* Ba3WO5Br2 [No. 63]: DFT (r2SCAN) energy above hull 0.0 meV/atom, cohesive energy 5.67 eV/atom, density 5.69 g/cm³, formation energy with spin-orbit coupling -2.856 eV/atom
* Cs2Hg2P2Se6 [No. 12]: r2SCAN+rVV10 energy above hull 73 meV/atom, cohesive energy 2.76 eV/atom, density 5.26 g/cm³, formation energy with spin-orbit coupling -0.565 eV/atom
* NaTl2InBr4 [No. 10]: r2SCAN+rVV10 energy above hull 53 meV/atom, cohesive energy 2.86 eV/atom, density 5.40 g/cm³, formation energy with spin-orbit coupling -1.014 eV/atom
* LaMgFe2O6 [No. 1]: r2SCAN+U energy above hull 110 meV/atom, density 5.56 g/cm³